First-principles data

Task: estimate the r2SCAN result for SrYbZn2O2S2 in P3m1.
Answer: unit cell volume 145.1 Å³ and number of atoms in the cell 8

Task: estimate the WC result for Sb$_{2}$AlP$_{3}$ in P$\bar{6}$m2.
Answer: cell volume V (Z = 1) 150.6 Å³

Q: What does HISS give for zirconium platinum cobalt germanide (Zr$_{2}$PtCo$_{3}$Ge$_{4}$) in P$\bar{4}$m2?
A: The volume of the conventional unit cell is 146.2 Å³ and the number of atoms in the cell is 10.

Q: What does OFR2 give for ordered Sc$_{0.5}$In$_{0.5}$N in Pmmn?
A: The volume of the unit cell (8 atoms) is 95.70 Å³.

Q: What does PET-OMat-S (machine-learned potential) give for NaCsAsH in P3m1?
A: The volume of the conventional unit cell (Z = 1) is 121.5 Å³ and the volume per atom is 30.37 Å³.

Q: What does optB86b-vdW give for GaHgI$_{3}$Br in P$\bar{1}$?
A: The conventional cell volume is 445.0 Å³, the number of formula units Z is 2 and the volume per atom is 37.08 Å³.

Task: estimate the r2SCAN result for the Ta-Mo-Ni-Al compound TaMoNiAl in F$\bar{4}$3m.
Answer: volume of the unit cell 234.4 Å³ and number of formula units Z 4

Q: What does EAM (force field) give for face-centered cubic Ru?
A: The unit cell volume is 57.25 Å³ and the number of atoms in the cell is 4.

Task: estimate the rVV10 result for C$_{10}$H$_{8}$Br$_{2}$Cl$_{2}$N$_{2}$Pt in P$\bar{1}$.
Answer: unit-cell volume (Z = 1) 320.5 Å³

Task: estimate the WC result for the W-Ag compound W$_{3}$Ag in Cmmm.
Answer: cell volume V (Z = 2) 128.9 Å³

Q: What does r2SCAN give for beryllium zinc lead telluride (BeZnPbTe$_{3}$) in Cc?
A: The volume of the unit cell (24 atoms) is 726.1 Å³.

Task: estimate the TM result for ordered NbGe$_{0.25}$Sn$_{0.75}$ in P$\bar{4}$3m.
Answer: unit cell volume 230.0 Å³, number of atoms in the cell 8 and volume per atom 28.75 Å³

Task: estimate the HSE06+D3 result for C$_{4}$Cl$_{4}$S$_{3}$ in P$\bar{1}$.
Answer: volume of the conventional unit cell (22 atoms) 497.4 Å³

Q: What does r2SCAN give for the Sr-Ir-Ga compound SrIr$_{2}$Ga$_{2}$ in I4/mmm?
A: The cell volume is 191.3 Å³ and the number of atoms in the cell is 10.

Q: What does PBEsol give for beta-AlLiH$_{4}$?
A: The unit cell volume (Z = 4) is 201.9 Å³.

Task: estimate the r2SCAN result for yttrium aluminum silicide (YAlSi) in Cmcm.
Answer: cell volume (12 atoms) 235.0 Å³ and volume per atom 19.58 Å³